L12 scandium trialuminide, pressure: 15 GPa / DFT (LDA) / computed band gap E_g 0.00 eV